First-principles data

Be$_5$Hf [P6/mmm, no. 191], electron carriers by HSE06+SOC => Seebeck coefficient at 300 K (doping 1e+18 per cm³) 10 μV/K, Seebeck coefficient at 300 K (doping 1e+19 per cm³) 10 μV/K, Seebeck coefficient at 300 K (doping 1e+20 per cm³) 9 μV/K, Seebeck coefficient at 300 K (doping 1e+21 per cm³) 9 μV/K